Simulation summary

According to revPBE, Ni2AuPb (Fm-3m) has a conventional cell volume (Z = 4) of 253.5 Å³. According to PET-MAD-S 1.6 (machine-learned potential), GeO6Si2 (C2) has a conventional cell volume (18 atoms) of 233.9 Å³ and a volume per atom of 13.00 Å³. At the r2SCAN+rVV10 level, Cs2Sb2Sn (Ibam) shows a conventional cell volume (20 atoms) of 929.2 Å³. According to r²SCAN, alpha-Ta5Si3 (I4/mcm) has a conventional cell volume (Z = 4) of 505.3 Å³. At the PBE level, cubic perovskite cesium cadmium fluoride shows a conventional cell volume (5 atoms) of 94.45 Å³. According to CHGNet 0.3.0 (machine-learned potential), Na2O3U (C2/m) has a conventional cell volume of 348.2 Å³ and a number of atoms in the cell of 24. At the HSE06 level, InLaOSe2 (P4/nmm) shows a conventional cell volume (10 atoms) of 229.9 Å³. At the r²SCAN level, IrRu3Sc2 (P6_3/mmc) shows a conventional cell volume (Z = 2) of 194.4 Å³ and a volume per atom of 16.20 Å³. At the PBEsol level, AgCuIn2Pd4 (Pm) shows a conventional cell volume of 124.9 Å³ and a number of formula units Z of 1. According to r²SCAN, AcF4K (P-6) has a conventional cell volume of 300.2 Å³, a number of atoms in the cell of 18 and a volume per atom of 16.68 Å³. According to PBEsol, vacancy-ordered double perovskite Cs2PtCl6 (Fm-3m) has a conventional cell volume of 1060 Å³ and a number of atoms in the cell of 36. At the BEEF-vdW level, Mo2NbSe2Te4 (P3m1) shows a conventional cell volume of 237.6 Å³, a number of atoms in the cell of 9 and a volume per atom of 26.40 Å³. According to MACE-MPA-0 (machine-learned potential), Co3Cu (C2/m) has a conventional cell volume (Z = 2) of 89.61 Å³. According to MEAM (force field), Co3FeNi (R3m) has a conventional cell volume (hexagonal axes, 15 atoms) of 167.9 Å³. According to r²SCAN, tetragonal barium titanate (P4mm) has a conventional cell volume of 64.90 Å³ and a number of formula units Z of 1. At the r2SCAN+D3 level, delta-erbium(III) sulfide shows a conventional cell volume (Z = 6) of 682.2 Å³ and a volume per atom of 22.74 Å³. At the PET-MAD-S 1.6 (machine-learned potential) level, WRu2 (Fd-3m) shows a conventional cell volume (24 atoms) of 352.4 Å³. At the LDA level, Pd5Se4 (I4/m) shows a conventional cell volume (18 atoms) of 308.3 Å³ and a volume per atom of 17.13 Å³. According to r2SCAN+D3(BJ), In4SSe2Te (P3m1) has a conventional cell volume of 242.4 Å³, a number of formula units Z of 1 and a volume per atom of 30.30 Å³. According to r²SCAN, CuP3Si2 (Cc) has a conventional cell volume (24 atoms) of 427.4 Å³ and a volume per atom of 17.81 Å³. According to PBEsol, MgSe4Sr (I222) has a conventional cell volume of 297.7 Å³ and a number of atoms in the cell of 12. According to SevenNet-0 (machine-learned potential), Al6CoRh (R3m) has a conventional cell volume (hexagonal axes, Z = 3) of 365.3 Å³. According to r²SCAN, Zr2TaBi (P4/mmm) has a conventional cell volume (Z = 1) of 87.64 Å³ and a volume per atom of 21.91 Å³. According to revPBE, rhombohedral antimony triiodide (remark: it relaxed far from the starting structure) has a conventional cell volume (hexagonal axes, Z = 6) of 1577 Å³. According to LDA, F6GaInKNa (F-43m) has a conventional cell volume of 537.5 Å³ and a number of formula units Z of 4. At the r²SCAN level, AuCdP (P6_3/mmc) shows a conventional cell volume of 119.2 Å³ and a number of atoms in the cell of 6. At the rev-vdW-DF2 level, ThSe2 (thorium diselenide) (Amm2) shows a conventional cell volume (Z = 14) of 1064 Å³. At the PBEsol level, chalcopyrite copper indium telluride shows a conventional cell volume of 473.7 Å³ and a number of formula units Z of 4. According to PET-OMat-S (machine-learned potential), Bi2MgNi2Zr (I-42d) has a conventional cell volume of 490.1 Å³ and a number of atoms in the cell of 24. According to r²SCAN, BaLu4O8Pb (Amm2) has a conventional cell volume of 412.7 Å³ and a number of formula units Z of 2. According to r²SCAN, Ni2SbSn (Amm2) has a conventional cell volume (8 atoms) of 131.1 Å³ and a volume per atom of 16.38 Å³. At the PBEsol level, Ca2HgZn3O6 (P3m1) shows a conventional cell volume of 172.0 Å³ and a number of formula units Z of 1.